First-principles data

[DFT-r2SCAN] SrTeO₄ (No. 60): unit cell volume = 369.4 Å³, number of formula units Z = 4, volume per atom = 15.39 Å³
[DFT-r2SCAN] ZnAl₂Te₄ (No. 111): unit cell volume (7 atoms) = 215.5 Å³
[DFT-r2SCAN] Sr2C12HF (P-6m2): unit cell volume = 172.0 Å³, number of atoms in the cell = 16
[DFT-PBEsol] rutile CuF₂ (No. 136): unit cell volume (Z = 2) = 67.18 Å³
[vdW-DF2] Hf₃Nb₃Pt₂ (No. 25): unit cell volume (8 atoms) = 157.7 Å³, volume per atom = 19.71 Å³
[DFT-PBEsol] MgYPd₅AsP (No. 99): unit cell volume = 144.2 Å³, number of formula units Z = 1
[DFT-r2SCAN] Mo₃Al₂Si₄ (No. 21): unit cell volume (Z = 2) = 250.2 Å³, volume per atom = 13.90 Å³
[DFT-r2SCAN] NiPdAg2O4 (P2/m): unit cell volume (Z = 1) = 100.3 Å³, volume per atom = 12.54 Å³
[PET-OMat-S (machine-learned potential)] NaBiTiSnO₆ (No. 146): unit cell volume (hexagonal axes) = 379.8 Å³, number of atoms in the cell = 30, volume per atom = 12.66 Å³
[DFT-r2SCAN] Fe6Ni5Rh (Cmmm): unit cell volume = 276.7 Å³, number of atoms in the cell = 24
[DFT-PBE] Er₂CoSi₂ (No. 12): unit cell volume (20 atoms) = 366.6 Å³
[DFT-r2SCAN] Ca₆GeO₈ (No. 225): unit cell volume = 830.4 Å³, number of atoms in the cell = 60
[DFT-PBEsol] NdSn4Sb4 (P-3m1): unit cell volume (Z = 1) = 267.2 Å³
[r2SCAN+rVV10] tondiite (Cu₃Mg(OH)₆Cl₂): unit cell volume (hexagonal axes) = 556.2 Å³, number of formula units Z = 3
[MACE-MPA-0 (machine-learned potential)] HfZr2S6 (P-3m1): unit cell volume (9 atoms) = 165.7 Å³, volume per atom = 18.42 Å³
[r2SCAN+D3(BJ)-ATM] MgCdSSe (No. 156): unit cell volume = 101.6 Å³, number of formula units Z = 1